DFT results

Crystal & Space group & Case & Functional & Remark & Result \\
\hline
V$_6$MoCr & Cmmm & - & r2SCAN meta-GGA & - & partial DOS of V 3d states at E$_F$ per eV and V atom 1.13; partial DOS of Mo 4d states at E$_F$ per eV and Mo atom 0.43; partial DOS of Cr 3d states at E$_F$ per eV and Cr atom 0.87 \\
MgRu$_2$ZnGa$_2$ & P$\bar{3}$m1 & - & PBEsol+DMFT & - & max. long-lived d moment (PM state) 0.104 μ_B; maximum short-time (τ = 0) d-shell moment 1.407 μ_B; ratio of the quasiparticle effective mass to the band mass 1.148 \\
(10$\bar{1}$1) YGa$_2$ surface & P6/mmm & - & r2SCAN meta-GGA & - & γ$_{surf}$ 1.12 J/m2 \\
LaAsS & Pnma & electron carriers & HSE06 + spin-orbit coupling & - & largest ratio of power factor to scattering time at 300 K 11 ×10¹⁰ W/(m K² s); largest ratio of power factor to scattering time at 600 K 21 ×10¹⁰ W/(m K² s); largest ratio of power factor to scattering time at 900 K 40 ×10¹⁰ W/(m K² s) \\
(0 1 3) Sr$_3$Ga$_4$ surface & Immm & Sr-terminated, with Ga beneath & r2SCAN meta-GGA & - & work function φ 2.57 eV \\
Ag$_2$PbO$_2$ & C2/c & - & r2SCAN meta-GGA & - & constant-volume specific heat (Cv, 298 K) 0.242 J/(g K) \\
L21 YbPd$_2$Sn & - & - & r2SCAN meta-GGA & - & ratio of absorption cross-section to particle volume for a small sphere suspended in water at wavelengths of 400 to 700 nm 28 μm²/μm³; ratio of absorption cross-section to particle volume for a small sphere suspended in water at wavelengths of 700 to 1350 nm 7.1 μm²/μm³ \\
(1 0 0) half-Heusler TbNiSb surface & - & terminated by half a layer of Ni, with TbSb beneath, from the bulk band edges & r2SCAN meta-GGA & 4f levels left out & valence band maximum below the vacuum level 3.76 eV \\
CuC6N2H4SCl & Ima2 & - & r2SCAN+rVV10 & - & NN C–H separation 1.08 Å; NN C–N separation 1.35 Å; NN N–S separation 1.64 Å; NN Cu–N separation 1.94 Å; NN Cu–Cl separation 2.37 Å \\
Ag$_2$PbHfO$_4$ & P$\bar{6}$m2 & - & r2SCAN meta-GGA & - & density ρ 8.311 g cm⁻³; average nearest-neighbor distance 2.164 Å; unit cell dimension a 3.849 Å; lattice constant c 10.36 Å; average of the 2 shortest interatomic distances from the Hf site 1.964 Å \\
HfPt$_2$Zn & Fm$\bar{3}$m & - & r2SCAN meta-GGA & - & reflectance at 450 nm 27 %; reflectance at 550 nm 39 %; reflectance at 633 nm 76 %; reflectance at 650 nm 79 % \\
LaNi2O3(NO2) & I-42m & - & r2SCAN+U & - & magnetic moment 0.00 μB per atom \\
EuClF & P4/nmm & - & r2SCAN meta-GGA & - & formation energy relative to the convex hull 182 meV atom⁻¹; cohesive energy per atom 4.77 eV atom⁻¹; density ρ 5.27 g cm⁻³ \\
VNbO$_4$ & C2/c & - & DFT (PBEsol) & - & magnetic moment 0.33 μB per atom \\
La$_2$Pd$_3$ZnAl$_4$ & P$\bar{4}$m2 & - & r2SCAN meta-GGA & - & lightness in the CIE L*a*b* color space 80; CIELAB red-green coordinate a* 0.00; colour coordinate b* 6; C* (CIELAB color) 6 \\
(10$\bar{1}$0) La$_3$AgSiS$_7$ surface & P6$_3$ & terminated by half a layer of Ag, with S beneath, from the bulk band edges & r2SCAN meta-GGA & - & valence band maximum below the vacuum level 5.10 eV \\
K2ReH9 & P-62m & - & r2SCAN0 & - & calculated energy band gap 7.46 eV \\
Ho$_3$Tl$_5$ & Cmcm & - & r2SCAN meta-GGA & - & C$_{11}$ 95.6 GPa; C$_{12}$ 57.3 GPa; C$_{13}$ 43.5 GPa; C$_{22}$ 92.8 GPa; C$_{23}$ 38.4 GPa; C$_{33}$ 98.6 GPa \\
LaZrPd$_6$ & P4/mmm & - & r2SCAN meta-GGA & - & bulk modulus 145 GPa \\
BaSrNi2Sn2 & Cm & +1.5% biaxial strain in the (001) plane & DFT (PBEsol) & - & average volume per atom 25.4 Å³/atom \\
GeSi$_7$ & Pmn2$_1$ & $\mathrm{V_{Ge}}^{0}$, 32-atom supercell, Si-rich conditions & SevenNet-0 (machine-learned potential) & - & ΔE$_f$ 1.70 eV \\
NaScH$_4$ & Cmcm & - & DFT (PBEsol) & - & average volume per atom 11.2 Å³/atom \\
Cd$_3$BeTe$_4$ & I$\bar{4}$2m & $\mathrm{V_{Be}}$, at the defect's most favorable μ limit & r2SCAN+rVV10 with HSE06 band edges & - & E$_{form}$ (E$_F$ at midgap) 0.54 eV \\
Na$_8$PbO$_6$ & R$\bar{3}$ & - & r2SCAN meta-GGA & - & Pb-site V$_{zz}$ 1.31 ×10²¹ V/m²; Pb quadrupolar asymmetry parameter η$_Q$ 0.00; O-site V$_{zz}$ 7.94 ×10²¹ V/m²; O quadrupolar asymmetry parameter η$_Q$ 0.11; magnitude of C$_Q$(O) 4.91 MHz; highest-frequency O NQR line 1.47 MHz \\